Crystal  Symmetry  Theory  Result
Al5N2PAs2  R3m  HSE03  volume of the conventional unit cell (hexagonal axes) 509.3 Å³; number of formula units Z 3
NaCsGe2Br6  Pm  r2SCAN meta-GGA  volume of the conventional unit cell 355.1 Å³; number of formula units Z 1
magnesium metagermanate ilmenite  -  SevenNet-l3i5 (machine-learned potential)  volume of the conventional unit cell (hexagonal axes) 302.7 Å³; number of atoms in the cell 30; volume per atom 10.09 Å³
CrMnB2O5  P-1  r²SCAN+U+rVV10  volume of the conventional unit cell 189.0 Å³; number of atoms in the cell 18
Sn4Pt2SrBa  Amm2  r2SCAN meta-GGA  volume of the conventional unit cell 424.2 Å³; number of formula units Z 2
Bi2Ge2Te5  P3m1  r²SCAN+D4  volume of the conventional unit cell 285.4 Å³; number of formula units Z 1
MgZr2N3Br  P4/mmm  BLYP  volume of the conventional unit cell (7 atoms) 106.4 Å³
TlCd2HgHf4N2  C2/m  DFT-LDA  volume of the conventional unit cell 674.8 Å³; number of formula units Z 4
Np3PdLi4S8  C2/m  r2SCAN meta-GGA  volume of the conventional unit cell (Z = 2) 657.0 Å³; volume per atom 20.53 Å³
Au3NiBa6  P2_1/c  r2SCAN meta-GGA  volume of the conventional unit cell (20 atoms) 795.4 Å³
ordered In0.75Ga0.25P  I-42m  DFT (PBEsol)  volume of the conventional unit cell (16 atoms) 383.2 Å³; volume per atom 23.95 Å³
Ta3V2  R-3m  GAM  volume of the conventional unit cell (hexagonal axes, Z = 3) 247.4 Å³; volume per atom 16.49 Å³
InZn2P2  I4/mmm  r²SCAN+SOC  volume of the conventional unit cell (10 atoms) 197.2 Å³
MoTiB2  Amm2  r2SCAN meta-GGA  volume of the conventional unit cell 82.00 Å³; number of atoms in the cell 8; volume per atom 10.25 Å³
carbon dioxide (CO2)  P6_222  SevenNet-0 (machine-learned potential)  volume of the conventional unit cell 74.70 Å³; number of formula units Z 3; volume per atom 8.300 Å³
Ir2WNb3Ta4  Amm2  r2SCAN meta-GGA  volume of the conventional unit cell 339.2 Å³; number of atoms in the cell 20
CuSc3Y3Si2  P-62m  WC  volume of the conventional unit cell (9 atoms) 196.3 Å³
La6SbO12  R-3  r2SCAN meta-GGA  volume of the conventional unit cell (hexagonal axes) 921.1 Å³; number of atoms in the cell 57
Ga8BiSb7  F-43m  r²SCAN+rVV10  volume of the conventional unit cell (64 atoms) 1843 Å³
ordered Sn1.5Si0.5Pb  P3m1  PET-OMAD-S (machine-learned potential)  volume of the conventional unit cell (12 atoms) 408.8 Å³; volume per atom 34.06 Å³
Sr8Au2Zn  C2/m  r2SCAN meta-GGA  volume of the conventional unit cell (22 atoms) 859.1 Å³
ZrSiGe2  Pmm2  DFT-LDA  volume of the conventional unit cell 76.19 Å³; number of formula units Z 1
Ca2In2S5  P-3m1  r²SCAN+rVV10  volume of the conventional unit cell 224.3 Å³; number of formula units Z 1
hafnium sesquioxide (Hf2O3)  C2/m  HSE06 hybrid DFT  volume of the conventional unit cell (Z = 4) 258.0 Å³; volume per atom 12.90 Å³